Calculated properties

| crystal | space group | case | theory | remark | energy of defect formation with the Fermi level at the gap centre [eV] |
|---|---|---|---|---|---|
| K2Ag4S3 | C2/m | Ag on the K site, 4i site at (0.31, 0, 0.16), under the growth conditions most favorable for the defect | r2SCAN with HSE06 band edges | - | 1.06 |
| RbZn(HSeO3)2Cl | P2/c | Ba substitutional on Rb, at the chemical potential limit most favorable to the defect | r2SCAN with HSE06 band edges | further charges may be stable | 1.09 |
| MgHf2O5 | Cmcm | interstitial O, in the growth that favours it most | r2SCAN with HSE06 band edges | - | 1.57 |
| Sr2Al2O5 | Ima2 | Mg substitutional on Al, 4a site (0, 0, 0.5), most favorable growth conditions for the defect | r2SCAN with HSE06 band edges | further charges may be stable; Its formation energy is below zero at every Fermi level, so either the crystal takes up this defect in bulk, or a competing phase that would limit it isn't listed | -1.26 |